{"compound": "tetragonal FeNi3GaAl3", "space_group": "P4mm, No. 99", "method": "WC", "unit cell volume [Å³]": 94.60, "number of atoms in the cell": 8}
{"compound": "Ag4I3Br", "space_group": "I-42m", "method": "DFT (r2SCAN)", "volume of the conventional unit cell [Å³]": 547.7, "number of formula units Z": 2, "volume per atom [Å³]": 34.23}
{"compound": "AgCNTe", "space_group": "Pnnm", "method": "hybrid DFT (HSE06)", "conventional cell volume (Z = 4) [Å³]": 443.2}
{"compound": "rock-salt indium nitride", "space_group": "Fm-3m, No. 225", "method": "DFT-PBEsol", "unit cell volume [Å³]": 100.8, "number of atoms in the cell": 8}
{"compound": "tetragonal In3SbS4", "space_group": "P4/mmm, No. 123", "method": "r²SCAN+rVV10", "volume of the unit cell [Å³]": 181.4, "number of formula units Z": 1}
{"compound": "tetragonal Cd5SeTe4", "space_group": "I-4, No. 82", "method": "MACE-MPA-0 (machine-learned potential)", "unit cell volume [Å³]": 706.1, "number of formula units Z": 2}
{"compound": "tetragonal Fe2Pt5Al", "space_group": "P4/mmm, No. 123", "method": "DFT (r2SCAN)", "conventional cell volume [Å³]": 115.1, "number of formula units Z": 1, "volume per atom [Å³]": 14.39}
{"compound": "monoclinic Ba3U2PuS9", "space_group": "C2/m, No. 12", "method": "r²SCAN+rVV10", "cell volume V [Å³]": 849.3, "number of formula units Z": 2}
{"compound": "trigonal CsHf12B16Bi7", "space_group": "P3m1, No. 156", "method": "r²SCAN+rVV10", "cell volume [Å³]": 621.0, "number of atoms in the cell": 36, "volume per atom [Å³]": 17.25}
{"compound": "cubic Ca3MgO", "space_group": "Pm-3m, No. 221", "method": "SevenNet-l3i5 (machine-learned potential)", "cell volume V (Z = 1) [Å³]": 127.3}
{"compound": "BaPdPb3", "space_group": "I4mm", "method": "vdW-DF-C09", "volume of the conventional unit cell [Å³]": 296.0, "number of formula units Z": 2}
{"compound": "monoclinic Sn5Se7", "space_group": "C2/m, No. 12", "method": "DFT (r2SCAN)", "unit cell volume (24 atoms) [Å³]": 663.1, "volume per atom [Å³]": 27.63}
{"compound": "rhombohedral MgZnSe2", "space_group": "R-3m, No. 166", "method": "DFT-PBEsol", "volume of the unit cell (hexagonal axes) [Å³]": 231.7, "number of formula units Z": 3}
{"compound": "trigonal LaBiO2", "space_group": "P-3, No. 147", "method": "r²SCAN+rVV10", "unit cell volume [Å³]": 1495, "number of formula units Z": 18}
{"compound": "monoclinic iron tetrafluoride (FeF4)", "space_group": "P21/c, No. 14", "method": "r²SCANh", "cell volume V [Å³]": 124.8, "number of formula units Z": 2}
{"compound": "tetragonal Hf5Mn4Pt", "space_group": "P4/mmm, No. 123", "method": "DFT (r2SCAN)", "volume of the unit cell (Z = 1) [Å³]": 167.5}